Simulation summary

G0W0@r²SCAN (with r²SCAN's spin-orbit coupling added) run on KSTl (space group P21/m) finished: calculated spin-orbit-corrected G0W0 minimum direct gap = 2.88 eV, calculated minimum direct gap minus fundamental gap from G0W0 with spin-orbit coupling = 0.26 eV